DFT results

tetragonal Pd$_{5}$HgAs in P4/mmm, #123 was studied in r2SCAN meta-GGA, where its n(As 4p) per atom summed over filled states equals 3.4 and its DOS-weighted average of E − E$_{F}$ over occupied As 4p states equals -4.86 eV. trigonal CaSiTeO$_{6}$ in P-31c, #163 was studied in r2SCAN meta-GGA, where its n(Si 3p) per atom summed over filled states equals 0.8, its centroid of the occupied Si 3p PDOS (E$_{VBM}$ = 0) equals -4.36 eV, its n(Te 5s) per atom summed over filled states equals 0.7, its centroid of the occupied Te 5s PDOS (E$_{VBM}$ = 0) equals -9.20 eV, its n(Te 5p) per atom summed over filled states equals 1.3 and its centroid of the occupied Te 5p PDOS (E$_{VBM}$ = 0) equals -5.00 eV. orthorhombic MgPdF$_{4}$ in Cmmm, #65 was studied in r2SCAN meta-GGA, where its n(Pd 4d) per atom summed over filled states equals 8.3, its centroid of the occupied Pd 4d PDOS (E$_{VBM}$ = 0) equals -1.58 eV, its n(F 2p) per atom summed over filled states equals 5.7 and its centroid of the occupied F 2p PDOS (E$_{VBM}$ = 0) equals -3.86 eV. Within r2SCAN meta-GGA, orthorhombic Hf$_{3}$CrB$_{7}$ in Cmcm, #63 is found to have a n(Hf 5d) per atom summed over filled states of 3.0, a DOS-weighted average of E − E$_{F}$ over occupied Hf 5d states of -3.89 eV, a n(Cr 3d) per atom summed over filled states of 5.1, a DOS-weighted average of E − E$_{F}$ over occupied Cr 3d states of -2.90 eV, a n(B 2p) per atom summed over filled states of 2.5 and a DOS-weighted average of E − E$_{F}$ over occupied B 2p states of -5.21 eV. Within r2SCAN+rVV10, tetragonal Sn$_{2}$Sb in I4/mmm, #139 is found to have a n(Sb 5p) per atom summed over filled states of 3.2 and a DOS-weighted average of E − E$_{F}$ over occupied Sb 5p states of -3.13 eV. orthorhombic Ba$_{3}$ZrAs$_{3}$ in Cmce, #64 was studied in r2SCAN+rVV10, where its n(Ba 5p) per atom summed over filled states equals 6.0, its centroid of the occupied Ba 5p PDOS (E$_{VBM}$ = 0) equals -14.40 eV, its n(Zr 4d) per atom summed over filled states equals 3.2, its n(As 4s) per atom summed over filled states equals 1.7, its centroid of the occupied As 4s PDOS (E$_{VBM}$ = 0) equals -10.51 eV and its n(As 4p) per atom summed over filled states equals 4.6. Within r2SCAN+rVV10, triclinic C$_{16}$H$_{18}$N$_{2}$Zn in P-1, #2 is found to have a n(N 2p) per atom summed over filled states of 3.5, a centroid of the occupied N 2p PDOS (E$_{VBM}$ = 0) of -5.21 eV, a n(H 1s) per atom summed over filled states of 0.7, a centroid of the occupied H 1s PDOS (E$_{VBM}$ = 0) of -5.90 eV, a n(Zn 3d) per atom summed over filled states of 9.9 and a centroid of the occupied Zn 3d PDOS (E$_{VBM}$ = 0) of -5.07 eV. monoclinic C$_{4}$H$_{14}$ClErO$_{9}$ in C2/c, #15 was studied in r2SCAN+rVV10, where its n(Er 5d) per atom summed over filled states equals 1.1, its centroid of the occupied Er 5d PDOS (E$_{VBM}$ = 0) equals -3.45 eV, its n(H 1s) per atom summed over filled states equals 0.5, its centroid of the occupied H 1s PDOS (E$_{VBM}$ = 0) equals -5.45 eV, its n(C 2p) per atom summed over filled states equals 2.5 and its centroid of the occupied C 2p PDOS (E$_{VBM}$ = 0) equals -4.52 eV.